* ScLa3Rb4Se8 (space group R-3m): r²SCAN+rVV10 m*_DOS (electrons) 0.74 m0, effective density of states in the conduction band at 300 K 1.6e+19 cm^-3, energy separation between the two lowest conduction bands 0.11 eV, hole eff. mass 0.97 m0, m_dh* 1.8 m0, VB effective density of states at 300 K 6.2e+19 cm^-3
* PbTiSiO5 (space group C2/c): r2SCAN m*_DOS (electrons) 6.2 m0, effective density of states in the conduction band at 300 K 3.9e+20 cm^-3, energy separation between the two lowest conduction bands 0.02 eV, hole eff. mass 1.0 m0, m_dh* 1.1 m0, VB effective density of states at 300 K 2.8e+19 cm^-3
* AcLi2PO (space group Cmcm): r2SCAN m*_DOS (electrons) 0.66 m0, effective density of states in the conduction band at 300 K 1.3e+19 cm^-3, energy separation between the two lowest conduction bands 2.05 eV, hole eff. mass 0.56 m0, m_dh* 0.91 m0, VB effective density of states at 300 K 2.2e+19 cm^-3
* MoCdTlF6 (space group P-31c): r²SCAN+U m*_DOS (electrons) 0.48 m0, effective density of states in the conduction band at 300 K 8.2e+18 cm^-3, CB1–CB2 separation within the CBM spin channel 0.51 eV, energy offset to the CBM of the other spin channel 0.05 eV, hole eff. mass 3.9 m0, m_dh* 3.2 m0
* SnCa7N6 (space group Ibam): r2SCAN m*_DOS (electrons) 0.31 m0, effective density of states in the conduction band at 300 K 4.4e+18 cm^-3, energy separation between the two lowest conduction bands 1.33 eV, hole eff. mass 3.5 m0, m_dh* 6.5 m0, VB effective density of states at 300 K 4.2e+20 cm^-3
* Ga2KRbH8 (space group R-3): r2SCAN m*_DOS (electrons) 2.4 m0, effective density of states in the conduction band at 300 K 9.2e+19 cm^-3, energy separation between the two lowest conduction bands 0.70 eV, hole eff. mass 4.0 m0, m_dh* 9.7 m0, VB effective density of states at 300 K 7.5e+20 cm^-3
* Al10Ba3GeO20 (space group C2/m): r2SCAN m*_DOS (electrons) 0.42 m0, effective density of states in the conduction band at 300 K 6.9e+18 cm^-3, energy separation between the two lowest conduction bands 1.40 eV, hole eff. mass 4.1 m0, m_dh* 4.5 m0, VB effective density of states at 300 K 2.4e+20 cm^-3
* LaLiCs2At6 (space group Fm-3m): r²SCAN+rVV10 m*_DOS (electrons) 30 m0, effective density of states in the conduction band at 300 K 4.2e+21 cm^-3, energy separation between the two lowest conduction bands 0.04 eV, hole eff. mass 1.1 m0, m_dh* 4.3 m0, VB effective density of states at 300 K 2.2e+20 cm^-3
* C26H20FeN10O4S2 (space group P-1): r²SCAN+rVV10 m*_DOS (electrons) 9.1 m0, effective density of states in the conduction band at 300 K 6.9e+20 cm^-3, CB1–CB2 separation within the CBM spin channel 0.02 eV, energy offset to the CBM of the other spin channel 0.02 eV, m_dh* 11 m0, VB effective density of states at 300 K 9.6e+20 cm^-3
* Na3AgCl4 (space group I4/mmm): r2SCAN m*_DOS (electrons) 0.43 m0, effective density of states in the conduction band at 300 K 7e+18 cm^-3, energy separation between the two lowest conduction bands 2.58 eV, hole eff. mass 0.79 m0, m_dh* 2.5 m0, VB effective density of states at 300 K 9.9e+19 cm^-3
* Li2Si2O5 (lithium disilicate) (space group Ccc2): r2SCAN m*_DOS (electrons) 0.56 m0, effective density of states in the conduction band at 300 K 1e+19 cm^-3, energy separation between the two lowest conduction bands 2.52 eV, hole eff. mass 6.7 m0, m_dh* 12 m0, VB effective density of states at 300 K 1e+21 cm^-3
* TlRbCO3 (space group C2/m): r2SCAN m*_DOS (electrons) 2.9 m0, effective density of states in the conduction band at 300 K 1.3e+20 cm^-3, energy separation between the two lowest conduction bands 1.07 eV, hole eff. mass 3.1 m0, m_dh* 8.3 m0, VB effective density of states at 300 K 6e+20 cm^-3
* Ti2MnBa3O9 (space group P63mc): r²SCAN+U m*_DOS (electrons) 14 m0, effective density of states in the conduction band at 300 K 1.3e+21 cm^-3, CB1–CB2 separation within the CBM spin channel 0.00 eV, hole eff. mass 2.5 m0, m_dh* 2.3 m0, VB effective density of states at 300 K 8.5e+19 cm^-3
* GaBaSbS4 (space group P21/m): r²SCAN+rVV10 m*_DOS (electrons) 4.2 m0, effective density of states in the conduction band at 300 K 2.1e+20 cm^-3, energy separation between the two lowest conduction bands 0.15 eV, hole eff. mass 1.5 m0, m_dh* 2.3 m0, VB effective density of states at 300 K 9e+19 cm^-3
* Al2TiBr8 (space group Pnnm): r²SCAN+U+rVV10 m*_DOS (electrons) 9.8 m0, effective density of states in the conduction band at 300 K 7.7e+20 cm^-3, CB1–CB2 separation within the CBM spin channel 0.00 eV, m_dh* 13 m0, VB effective density of states at 300 K 1.2e+21 cm^-3, E(VB) − E(VB−1) in the spin channel of the valence-band maximum 0.00 eV
* NpZnSr2O6 (space group C2/m): r2SCAN m*_DOS (electrons) 14 m0, effective density of states in the conduction band at 300 K 1.4e+21 cm^-3, CB1–CB2 separation within the CBM spin channel 0.00 eV, m_dh* 38 m0, VB effective density of states at 300 K 5.9e+21 cm^-3, E(VB) − E(VB−1) in the spin channel of the valence-band maximum 0.18 eV
* Cu17Ca7O24 (space group Pm): r2SCAN m*_DOS (electrons) 1.8 m0, effective density of states in the conduction band at 300 K 6e+19 cm^-3, CB1–CB2 separation within the CBM spin channel 0.17 eV, energy offset to the CBM of the other spin channel 0.21 eV, hole eff. mass 1.2 m0, m_dh* 3.4 m0
* Hf3MnK2S8 (space group R3m): r²SCAN+rVV10 m*_DOS (electrons) 2.0 m0, effective density of states in the conduction band at 300 K 6.9e+19 cm^-3, CB1–CB2 separation within the CBM spin channel 0.00 eV, hole eff. mass 2.1 m0, m_dh* 4.0 m0, VB effective density of states at 300 K 2e+20 cm^-3
* BeZn2Cl6 (space group C2/c): r²SCAN+rVV10 m*_DOS (electrons) 0.51 m0, effective density of states in the conduction band at 300 K 9.1e+18 cm^-3, energy separation between the two lowest conduction bands 0.49 eV, hole eff. mass 4.4 m0, m_dh* 5.1 m0, VB effective density of states at 300 K 2.9e+20 cm^-3
* Rb2PbTh2Te6 (space group C2/m): r²SCAN+rVV10 m*_DOS (electrons) 1.8 m0, effective density of states in the conduction band at 300 K 5.9e+19 cm^-3, energy separation between the two lowest conduction bands 0.05 eV, hole eff. mass 1.5 m0, m_dh* 2.6 m0, VB effective density of states at 300 K 1.1e+20 cm^-3
* NaTlIn2Br4 (space group P2/m): r²SCAN+rVV10 m*_DOS (electrons) 0.61 m0, effective density of states in the conduction band at 300 K 1.2e+19 cm^-3, energy separation between the two lowest conduction bands 0.00 eV, hole eff. mass 0.34 m0, m_dh* 0.33 m0, VB effective density of states at 300 K 4.8e+18 cm^-3
* AlPdNiF6 (space group C2/c): r²SCAN+U m*_DOS (electrons) 14 m0, effective density of states in the conduction band at 300 K 1.3e+21 cm^-3, CB1–CB2 separation within the CBM spin channel 0.00 eV, m_dh* 32 m0, VB effective density of states at 300 K 4.4e+21 cm^-3, E(VB) − E(VB−1) in the spin channel of the valence-band maximum 0.00 eV
* PuRbH2Cl8 (space group P-1): r²SCAN+rVV10 m*_DOS (electrons) 22 m0, effective density of states in the conduction band at 300 K 2.6e+21 cm^-3, CB1–CB2 separation within the CBM spin channel 0.19 eV, energy offset to the CBM of the other spin channel 0.55 eV, hole eff. mass 5.6 m0, intralayer hole effective mass 7.7 m0
* SnPO4 (space group P21/c): r2SCAN m*_DOS (electrons) 2.8 m0, effective density of states in the conduction band at 300 K 1.2e+20 cm^-3, energy separation between the two lowest conduction bands 0.00 eV, hole eff. mass 6.6 m0, m_dh* 6.2 m0, VB effective density of states at 300 K 3.9e+20 cm^-3